Calculated properties

Sr2Pd3PtSb4 (space group P-4m2) by DFT-r2SCAN → density 8.33 g/cm³
rhombohedral TlPbTeBr (space group R3m) by PET-OMAD-S (machine-learned potential) → lowest optical phonon at the zone centre (negative if imaginary) 42.68 cm⁻¹
monoclinic ScPdP (space group P2₁/m) by DFT-r2SCAN → permittivity at 633 nm (ε1) 16, permittivity at 633 nm (ε2) 17
rhombohedral MgRhF₆ (space group R3̄) by DFT-r2SCAN → gap slope with pressure -1.5 meV/GPa, theoretical gap slope with log volume 0.04 eV, theoretical least direct gap slope with log volume 0.34 eV, log moment slope with log volume 0.02, hydrostatic bulk modulus 29.1 GPa
glassy TeO₂, substitutional Ni impurity at the Te site (Ni_Te), mean of the individual site values by DFT-HSE06 (remark: this method missed its lab check; a learned potential made the glass) → vertical level above valence band (charge +1 to 0) 1.92 eV, vertical level below conduction band (charge +1 to 0) 2.00 eV, vertical level above valence band (charge -1 to -2) 2.04 eV, vertical level below conduction band (charge -1 to -2) 1.88 eV
trigonal Y₂Mg₃Au₄ (space group P3̄m1) by DFT-r2SCAN → colour CIELAB (L*) 82, colour CIELAB (a*) 2, colour CIELAB (b*) 12, colour CIELAB (C*) 13
monoclinic Li₂TcF₇ (space group C2/c) by r2SCAN shifted to the HSE06 gap → refractive index at long wavelengths 1.59, electronic permittivity 2.52, refractive index at 589 nm 1.61, birefringence at long wavelengths 0.068, birefringence at 589 nm 0.072, Abbe number 38
tetragonal Pt₁₀CdSbSi₂ (space group I4/mmm) by rev-vdW-DF2 (remark: doubtful: it includes the strain energy of another functional's geometry) → energy of mixing from Pt5CdSi and Pt5SbSi in the P4/mmm structure -40.10 meV/atom
BaZn3V2O8(OH)2 (space group R-3m) by DFT-r2SCAN → formation energy -2.2 eV/atom
orthorhombic rubidium germanium iodide (space group P2₁2₁2₁) by r2SCAN+rVV10 → mean electron effective mass 0.54 m_e
orthorhombic VFeAs₂ (space group Pmn2₁) by DFT-r2SCAN → mean Bader charge (V) 1.14 e, mean Bader charge (Fe) 0.43 e, mean Bader charge (As) -0.78 e
monoclinic Zr₄CoCuP₂ (space group Pm) by DFT-r2SCAN → shear modulus 91.3 GPa, Young's modulus 228 GPa, Poisson ratio 0.25, density 6.75 g/cm³, hydrostatic bulk modulus 151 GPa, universal anisotropy index 0.23
orthorhombic IrCuB (space group Fdd2) by DFT-r2SCAN → states at the Fermi level 0.16 per eV per atom
3R-WS2 (space group R3m), interstitial W by r2SCAN+rVV10 with HSE06 band edges (remark: further charges may be stable) → emission width at 300 K (hole capture at charge 0) 0.21 eV
tetragonal Rb₃PdH₅ (space group P4/mbm), Rb-on-Pd antisite (Rb_Pd), host decomposition products as atomic reservoirs by r2SCAN with HSE06 band edges → formation energy with Fermi level at valence band top (charge +3) -3.04 eV, formation energy with Fermi level at valence band top (charge +2) -1.36 eV, formation energy with Fermi level at valence band top (charge +1) -0.33 eV, formation energy with Fermi level at valence band top (charge -1) 5.11 eV
tetragonal Ba₂Pt₄In₃Ge (space group P4̄m2) by DFT-r2SCAN → states at the Fermi level per eV per atom of its element (Ba 5d) 0.46, states at the Fermi level per eV per atom of its element (Pt 5d) 0.26, states at the Fermi level per eV per atom of its element (In 5s) 0.094, states at the Fermi level per eV per atom of its element (In 5p) 0.47, states at the Fermi level per eV per atom of its element (Ge 4s) 0.029, states at the Fermi level per eV per atom of its element (Ge 4p) 0.68
orthorhombic W₂CoRh (space group Pmm2) by AM05 → theoretical band gap 0.0 eV
orthorhombic Hf₄CN (space group Cmmm) by r2SCAN+rVV10, for the best-conducting or the mean polarisation (remark: above a zero of ε1 at 2.09 eV that is too damped to count) → energy of the lowest plasmon for the best-conducting or the mean polarisation 16.66 eV
Mn6Sn2CN (space group P4/mmm) by DFT-r2SCAN → net magnetic moment 0.0 μB/atom
thiospinel CuHf₂S₄ by DFT-r2SCAN → states at the Fermi level per eV per atom of its element (Cu 3d) 0.061, states at the Fermi level per eV per atom of its element (Hf 5d) 0.92, states at the Fermi level per eV per atom of its element (S 3p) 0.084
NaFe3Al6Si6O21(BO3)3F (space group R3m) by r2SCAN+U shifted to the HSE06 gap → refractive index at long wavelengths 1.68, electronic permittivity 2.83, refractive index at 589 nm 1.70, birefringence at long wavelengths 0.067, birefringence at 589 nm 0.076, Abbe number 39; vs observed: refractive index = 1.735 (buergerite (tourmaline), at 589 nm, in the basal plane)
ZrIrZn11 (space group C2/m), 193Ir Mössbauer spectrum by DFT-r2SCAN → isomer shift against Ir metal (Ir) -0.46 mm/s
rhombohedral MnPt₃Se₈ (space group R3̄m) by r2SCAN+rVV10 → electron density of states mass 0.57 m_e, effective density of conduction states at 300 K 1.1e+19 per cm³, distance to the next conduction band of its spin 0.17 eV, hole mass 0.91 m_e, hole density of states mass 2.5 m_e, effective density of valence states at 300 K 9.9e+19 per cm³
TlSe-type InGaTe2 (space group I4/mcm), +1% biaxial strain in the (110) plane by DFT-r2SCAN (remark: without LO-TO splitting) → highest zone-center phonon frequency 223 cm-1
amorphous Ge26Te74 by r2SCAN+rVV10 (remark: a learned potential made the glass) → density 5.412 g/cm³, Young's modulus 19.979 GPa, mean coordination 2.607, mean bond length 2.701 Å, formation energy 0.072 eV/atom
TaCrC (space group P3m1) by PET-OMat-S (machine-learned potential) → lowest optical phonon at the zone centre (negative if imaginary) 169.6 cm⁻¹
monoclinic FeC₂N₂S₂ (space group C2/m), [100] axis strained uniaxially by -0.75% by r2SCAN+rVV10 (remark: not the ground state) → lowest optical phonon at the zone centre (negative if imaginary) 125.0 cm⁻¹
monoclinic Bi₅GaSi₆O₂₁ (space group C2) by r2SCAN, under hydrostatic pressure → bulk modulus under hydrostatic pressure 98 GPa
trigonal Ag₂Sc₂HfS₆ (space group P3̄1m), p-type carriers by r2SCAN + SOC (remark: The undoped crystal's own electrons and holes change the coefficient by 10 μV/K or more up to 10¹⁸ per cm³ at 900 K, and the second set's often at heavier doping and lower temperature too. Those values hang on the gap, and on giving electrons and holes the same relaxation time. r2SCAN usually makes a gap too narrow. HSE06 gives these bands a gap of 1.82 eV) → Seebeck coefficient at 900 K (doping 1e+18 per cm³) 711 μV/K, Seebeck coefficient at 900 K (doping 1e+19 per cm³) 537 μV/K, Seebeck coefficient at 900 K (doping 1e+20 per cm³) 339 μV/K, Seebeck coefficient at 900 K (doping 1e+21 per cm³) 147 μV/K
monoclinic Cu₂TiTe₃ (space group C2/m) by DFT-r2SCAN → formation energy -0.5 eV/atom
hexagonal KLiZnH₄ (space group P6₃) by DFT-r2SCAN → energy above hull 0.0 meV/atom, cohesive energy 2.20 eV/atom, density 1.93 g/cm³
C5H12O4 (space group I-4) by r2SCAN+rVV10 → mean Bader basin volume (C) 6.7 Å³, mean Bader basin volume (H) 4.6 Å³, mean Bader basin volume (O) 15.3 Å³